Crystal	Space group	Functional	Result
Ru$_9$Zn$_7$Sb$_8$	Fm$\bar{3}$m	r2SCAN	interband ε$_2$ at 3 eV 14; interband ε$_2$ at 5 eV 14
Ca2La4Bi3N2	I4/mmm	r2SCAN+rVV10	interband ε$_2$ at 0.5 eV 5.7; interband ε$_2$ at 0.75 eV 0.79; interband ε$_2$ at 1 eV 1.2; interband ε$_2$ at 1.25 eV 5.3; interband ε$_2$ at 1.5 eV 5.1; interband ε$_2$ at 2 eV 6.5
SrCa2Ag4	Immm	r2SCAN	interband ε$_2$ at 0.5 eV 60; interband ε$_2$ at 0.75 eV 30; interband ε$_2$ at 1 eV 23; interband ε$_2$ at 1.25 eV 27; interband ε$_2$ at 1.5 eV 19; interband ε$_2$ at 2 eV 9.5
ScMgRu$_4$Ga$_2$	P4/mmm	r2SCAN	interband ε$_2$ at 3 eV 11; interband ε$_2$ at 5 eV 8.4
Y5PtZn4	P4/mmm	r2SCAN	interband ε$_2$ at 0.5 eV 36; interband ε$_2$ at 0.75 eV 28; interband ε$_2$ at 1 eV 24; interband ε$_2$ at 1.25 eV 21; interband ε$_2$ at 1.5 eV 19; interband ε$_2$ at 2 eV 14
SrPd$_8$P$_2$	C2/m	r2SCAN	interband ε$_2$ at 3 eV 11; interband ε$_2$ at 5 eV 4.5
Y$_4$CBi$_2$	I4/mmm	r2SCAN+rVV10	interband ε$_2$ at 3 eV 13; interband ε$_2$ at 5 eV 9.7
Sr$_6$Au$_5$P	Immm	r2SCAN	interband ε$_2$ at 3 eV 6.5; interband ε$_2$ at 5 eV 5.2
MgTa2Pd9	I4/mmm	r2SCAN	interband ε$_2$ at 0.5 eV 35; interband ε$_2$ at 0.75 eV 45; interband ε$_2$ at 1 eV 40; interband ε$_2$ at 1.25 eV 34; interband ε$_2$ at 1.5 eV 32; interband ε$_2$ at 2 eV 30
Y$_5$Ir$_4$Au	P4/mmm	r2SCAN	interband ε$_2$ at 3 eV 8.0; interband ε$_2$ at 5 eV 12
AlB2-type zirconium boride	-	r2SCAN	interband ε$_2$ at 0.5 eV 20; interband ε$_2$ at 0.75 eV 25; interband ε$_2$ at 1 eV 28; interband ε$_2$ at 1.25 eV 28; interband ε$_2$ at 1.5 eV 27; interband ε$_2$ at 2 eV 22
WAl$_5$	R$\bar{3}$c	r2SCAN	interband ε$_2$ at 3 eV 24; interband ε$_2$ at 5 eV 17
plutonium antimonide	P4/mmm	r2SCAN+rVV10	interband ε$_2$ at 3 eV 10; interband ε$_2$ at 5 eV 12
CaLa$_2$GeN	P4/mmm	r2SCAN	interband ε$_2$ at 0.5 eV 16; interband ε$_2$ at 0.75 eV 12; interband ε$_2$ at 1 eV 9.3; interband ε$_2$ at 1.25 eV 6.9; interband ε$_2$ at 1.5 eV 7.1; interband ε$_2$ at 2 eV 11
BaZnIn2Sn	I4mm	r2SCAN	interband ε$_2$ at 3 eV 15; interband ε$_2$ at 5 eV 4.4
Sc$_3$MgC	Pm$\bar{3}$m	r2SCAN	interband ε$_2$ at 0.5 eV 25; interband ε$_2$ at 0.75 eV 17; interband ε$_2$ at 1 eV 14; interband ε$_2$ at 1.25 eV 11; interband ε$_2$ at 1.5 eV 10; interband ε$_2$ at 2 eV 20
MgRh2Bi4	R-3m	r2SCAN+rVV10	interband ε$_2$ at 0.5 eV 48; interband ε$_2$ at 0.75 eV 53; interband ε$_2$ at 1 eV 43; interband ε$_2$ at 1.25 eV 38; interband ε$_2$ at 1.5 eV 32; interband ε$_2$ at 2 eV 19
TiIn$_2$	P4/mmm	r2SCAN	interband ε$_2$ at 3 eV 17; interband ε$_2$ at 5 eV 6.6
PbSe$_3$	Pnma	r2SCAN+rVV10	interband ε$_2$ at 0.5 eV 3.6; interband ε$_2$ at 0.75 eV 4.3; interband ε$_2$ at 1 eV 7.8; interband ε$_2$ at 1.25 eV 6.8; interband ε$_2$ at 1.5 eV 5.8; interband ε$_2$ at 2 eV 10
Mn$_3$FeCo$_4$	P4/mmm	r2SCAN	interband ε$_2$ at 0.5 eV 76; interband ε$_2$ at 0.75 eV 36; interband ε$_2$ at 1 eV 22; interband ε$_2$ at 1.25 eV 20; interband ε$_2$ at 1.5 eV 20; interband ε$_2$ at 2 eV 22
Zr$_5$AgGe$_3$	P6$_3$/mcm	r2SCAN	interband ε$_2$ at 0.5 eV 70; interband ε$_2$ at 0.75 eV 36; interband ε$_2$ at 1 eV 33; interband ε$_2$ at 1.25 eV 26; interband ε$_2$ at 1.5 eV 24; interband ε$_2$ at 2 eV 20
La$_3$Cu$_4$P$_4$F$_2$	I4/mmm	r2SCAN	interband ε$_2$ at 3 eV 15; interband ε$_2$ at 5 eV 6.6
HfZr$_6$Ti	Amm2	r2SCAN	interband ε$_2$ at 0.5 eV 40; interband ε$_2$ at 0.75 eV 57; interband ε$_2$ at 1 eV 45; interband ε$_2$ at 1.25 eV 41; interband ε$_2$ at 1.5 eV 34; interband ε$_2$ at 2 eV 28
SrRhAg	Imma	r2SCAN	interband ε$_2$ at 0.5 eV 47; interband ε$_2$ at 0.75 eV 34; interband ε$_2$ at 1 eV 27; interband ε$_2$ at 1.25 eV 27; interband ε$_2$ at 1.5 eV 24; interband ε$_2$ at 2 eV 17
Ti3Cu3O	Fd-3m	r2SCAN	interband ε$_2$ at 3 eV 13; interband ε$_2$ at 5 eV 8.6
ScRh$_3$Zn$_2$	P$\bar{3}$m1	r2SCAN	interband ε$_2$ at 3 eV 14; interband ε$_2$ at 5 eV 9.1
Sc2Sb	I4/mmm	r2SCAN	interband ε$_2$ at 0.5 eV 27; interband ε$_2$ at 0.75 eV 22; interband ε$_2$ at 1 eV 16; interband ε$_2$ at 1.25 eV 15; interband ε$_2$ at 1.5 eV 11; interband ε$_2$ at 2 eV 8.0
Zr2OsSi2	P4/mbm	r2SCAN	interband ε$_2$ at 3 eV 17; interband ε$_2$ at 5 eV 10
Y$_3$Pd$_2$Ga$_7$	Cmmm	r2SCAN	interband ε$_2$ at 3 eV 9.8; interband ε$_2$ at 5 eV 8.8
La2CoRu2	Immm	r2SCAN	interband ε$_2$ at 0.5 eV 55; interband ε$_2$ at 0.75 eV 42; interband ε$_2$ at 1 eV 33; interband ε$_2$ at 1.25 eV 32; interband ε$_2$ at 1.5 eV 30; interband ε$_2$ at 2 eV 25
YBi$_2$O$_4$Te	P4/mmm	r2SCAN	interband ε$_2$ at 0.5 eV 0.96; interband ε$_2$ at 0.75 eV 1.2; interband ε$_2$ at 1 eV 1.8; interband ε$_2$ at 1.25 eV 2.2; interband ε$_2$ at 1.5 eV 1.7; interband ε$_2$ at 2 eV 0.98
Sc$_6$GeSi$_2$S$_3$	C2/m	r2SCAN	interband ε$_2$ at 3 eV 9.2; interband ε$_2$ at 5 eV 7.0